Calculated properties

PET-OMAD-S (machine-learned potential) predicts that LaSc<sub>4</sub>Ga<sub>5</sub> (P4/mmm) has a lowest optical phonon frequency at Γ (imaginary shown as negative) of 58.68 cm-1. r2SCAN+D3(BJ) gives rubidium hydrogen sulfide (RbHS) (Cmcm) a lowest optical phonon frequency at Γ (imaginary shown as negative) of 51.33 cm-1, an orientationally averaged electronic relative permittivity ε<sub>r</sub>,∞ of 2.755 and an orientationally averaged refractive index in the long-wavelength limit of 1.660. r²SCAN predicts that AlB<sub>2</sub>P<sub>3</sub> (P3m1) (in the unit cell of AlB<sub>2</sub>As<sub>3</sub>) has a lowest optical phonon frequency at Γ (imaginary shown as negative) of 135.9 cm-1. r2SCAN+rVV10 predicts that WPtS<sub>2</sub>Se<sub>2</sub> (C2/m) has a lowest optical phonon frequency at Γ (imaginary shown as negative) of -35.93 cm-1. GGA-PBEsol gives V<sub>2</sub>CN (P3m1) (in the unit cell of Ta<sub>2</sub>CN) a lowest optical phonon frequency at Γ (imaginary shown as negative) of 144.1 cm-1. GGA-PBEsol predicts that ottemannite (tin sesquisulfide) (+1.5% axial strain in the [010] direction) has a lowest optical phonon frequency at Γ (imaginary shown as negative) of 32.04 cm-1. HSE06 gives BaCa<sub>2</sub>SeO<sub>6</sub> (R-3) ((0001) in-plane biaxial strain of -2%) a lowest optical phonon frequency at Γ (imaginary shown as negative) of 95.51 cm-1. GGA-PBEsol gives TiNb2Si6 (C222) a lowest optical phonon frequency at Γ (imaginary shown as negative) of 128.8 cm-1, an electron-phonon coupling strength λ of 0.243 and an electron MFP at 300 K of 17.57 nm. HSE06 predicts that BaNaAuF6 (C2) has a lowest optical phonon frequency at Γ (imaginary shown as negative) of 32.63 cm-1. HSE06 predicts that SrPb<sub>5</sub>S<sub>6</sub> (C2/m) has a lowest optical phonon frequency at Γ (imaginary shown as negative) of 36.57 cm-1. HSE06+D3(BJ) predicts that β-gallium(II) sulfide has a lowest optical phonon frequency at Γ (imaginary shown as negative) of 26.58 cm-1. MACE-MPA-0 (machine-learned potential) gives SrMoF<sub>6</sub> (I4/m) (+1% axial strain in the [110] direction) a lowest optical phonon frequency at Γ (imaginary shown as negative) of 23.87 cm-1. GGA-PBEsol gives Ir<sub>4</sub>Sb<sub>4</sub>Se<sub>3</sub>S (R3) (in the unit cell of Ir<sub>4</sub>Bi<sub>4</sub>Se<sub>3</sub>S) a lowest optical phonon frequency at Γ (imaginary shown as negative) of 95.35 cm-1. GGA-PBEsol predicts that Ga2Al2As3P (Fmm2) has a lowest optical phonon frequency at Γ (imaginary shown as negative) of 86.12 cm-1, an average lattice thermal conductivity at 300 K of 26.79 W/m-K and a κ<sub>l</sub>,avg (300 K, no isotope scattering) of 27.24 W/m-K. GGA-PBEsol gives KCaAt<sub>3</sub> (P6<sub>3</sub>/mmc) a lowest optical phonon frequency at Γ (imaginary shown as negative) of -34.75 cm-1, an orientationally averaged electronic relative permittivity ε<sub>r</sub>,∞ of 4.030, an orientationally averaged refractive index in the long-wavelength limit of 2.008 and a linear birefringence (e-ray index minus o-ray index) of -0.023. r²SCAN gives Cs<sub>2</sub>SrPb<sub>2</sub>Se<sub>4</sub> (C2/m) a lowest optical phonon frequency at Γ (imaginary shown as negative) of 26.71 cm-1.